r2SCAN gives TiNiGa (space group P63/mmc) a R at λ = 450 nm of 53 %, a R at λ = 550 nm of 54 %, a R at λ = 633 nm of 54 % and a R at λ = 650 nm of 55 %. r2SCAN predicts that Y2PtZn5 (space group Cmcm) has a R at λ = 450 nm of 51 %, a R at λ = 550 nm of 68 %, a R at λ = 633 nm of 74 % and a R at λ = 650 nm of 75 %. r2SCAN gives Sc2PtAu (space group P4/mmm) a R at λ = 450 nm of 17 %, a R at λ = 550 nm of 38 %, a R at λ = 633 nm of 57 % and a R at λ = 650 nm of 60 %. r2SCAN gives RbAcPd6O8 (space group Pm-3) a R at λ = 450 nm of 37 %, a R at λ = 550 nm of 33 %, a R at λ = 633 nm of 33 % and a R at λ = 650 nm of 37 %. r2SCAN predicts that Fe2CoGaN (space group P4/mmm) has a R at λ = 450 nm of 46 %, a R at λ = 550 nm of 46 %, a R at λ = 633 nm of 44 % and a R at λ = 650 nm of 44 %. r2SCAN predicts that SrAu6Ge (space group R-3m) has a R at λ = 450 nm of 59 %, a R at λ = 550 nm of 61 %, a R at λ = 633 nm of 64 % and a R at λ = 650 nm of 64 %. r2SCAN gives Hf4SiC2S (space group P-6m2) a R at λ = 450 nm of 45 %, a R at λ = 550 nm of 51 %, a R at λ = 633 nm of 54 % and a R at λ = 650 nm of 56 %. r2SCAN predicts that NiRuAs (space group F-43m) has a R at λ = 450 nm of 43 %, a R at λ = 550 nm of 51 %, a R at λ = 633 nm of 57 % and a R at λ = 650 nm of 57 %. r2SCAN gives CrRh4 (space group I4/m) a R at λ = 450 nm of 72 %, a R at λ = 550 nm of 74 %, a R at λ = 633 nm of 76 % and a R at λ = 650 nm of 76 %. r2SCAN gives Ba2Ag5Ga4 (space group C2/m) a R at λ = 450 nm of 56 %, a R at λ = 550 nm of 59 %, a R at λ = 633 nm of 55 % and a R at λ = 650 nm of 55 %. r2SCAN predicts that Ca3Ag7Zn4 (space group C2/m) has a R at λ = 450 nm of 75 %, a R at λ = 550 nm of 78 %, a R at λ = 633 nm of 80 % and a R at λ = 650 nm of 80 %. r2SCAN predicts that La4Cu2Au5 (space group P2/m) has a R at λ = 450 nm of 40 %, a R at λ = 550 nm of 51 %, a R at λ = 633 nm of 59 % and a R at λ = 650 nm of 61 %. r2SCAN predicts that MgIn5 (space group P-6m2) has a R at λ = 450 nm of 93 %, a R at λ = 550 nm of 93 %, a R at λ = 633 nm of 92 % and a R at λ = 650 nm of 92 %. r2SCAN gives HfTi2Ir2In3 (space group Amm2) a R at λ = 450 nm of 54 %, a R at λ = 550 nm of 54 %, a R at λ = 633 nm of 59 % and a R at λ = 650 nm of 60 %. r2SCAN gives Zr2Cu3Zn (space group P63/mmc) a R at λ = 450 nm of 55 %, a R at λ = 550 nm of 59 %, a R at λ = 633 nm of 62 % and a R at λ = 650 nm of 62 %. r2SCAN gives CeAuCd (space group P-62m) a R at λ = 450 nm of 54 %, a R at λ = 550 nm of 52 %, a R at λ = 633 nm of 58 % and a R at λ = 650 nm of 59 %.